Simulation summary

r2SCAN predicts that an YIn contact on AlN (0001) has a specific interface energy γi of 1.33 J/m2.
r2SCAN predicts that a TiSi contact on Cd2SeTe (110) has a specific interface energy γi of 0.30 J/m2.
r2SCAN gives a LaIr2 contact on ZnO (0001) a specific interface energy γi of -2.16 J/m2.
r2SCAN predicts that a Rh contact on ZnTe (110) has a specific interface energy γi of 0.92 J/m2.
r2SCAN predicts that a C49-TiSi2 contact on AlAs (110) has a specific interface energy γi of 1.42 J/m2.
r2SCAN predicts that a Gd3Si5 contact on InP (110) has a specific interface energy γi of -0.0571 J/m2.
r2SCAN predicts that Ir2Si on Si(111), with segregated Te has a specific interface energy γi of 0.13 J/m2.
r2SCAN gives a ZrMo2 contact on diamond (111) a specific interface energy γi of 2.79 J/m2.